DFT results

CHGNet 0.3.0 (machine-learned potential) predicts that NaYAsBr (P4/mmm) has a cell volume of 101.6 Å³ and a number of formula units Z of 1. PBE gives Ti₃TlN (Pm3̄m) a cell volume of 74.65 Å³ and a number of atoms in the cell of 5. PBEsol predicts that rhodium(III) fluoride (R3̄c) has a cell volume (hexagonal axes) of 279.9 Å³ and a number of atoms in the cell of 24. r2SCAN predicts that dirubidium peroxide (Immm) has a cell volume (8 atoms) of 177.2 Å³. HSEsol gives ZnAlPSe (R3m) a cell volume (hexagonal axes, 12 atoms) of 253.8 Å³ and a volume per atom of 21.15 Å³. rVV10 gives C₁₄H₂₄CoN₂O₁₅As₄ (C2/c) a cell volume (240 atoms) of 2465 Å³. r2SCAN gives NaClO3 (R3m) a cell volume (hexagonal axes, 15 atoms) of 217.2 Å³. PET-MAD-S 1.6 (machine-learned potential) gives PdIn (Pnma) a cell volume (8 atoms) of 145.8 Å³ and a volume per atom of 18.22 Å³. N12 gives SrRuTeO₆ (P312) a cell volume of 126.1 Å³, a number of formula units Z of 1 and a volume per atom of 14.02 Å³. r2SCAN+rVV10 predicts that C₂H₂N₆ (P2₁/c) has a cell volume of 450.4 Å³, a number of atoms in the cell of 40 and a volume per atom of 11.26 Å³. PET-OMat-S (machine-learned potential) predicts that VCo3N (Pm-3m) has a cell volume of 53.14 Å³ and a number of formula units Z of 1. PBEsol gives CrCo₂In Heusler alloy a cell volume (16 atoms) of 203.7 Å³ and a volume per atom of 12.73 Å³.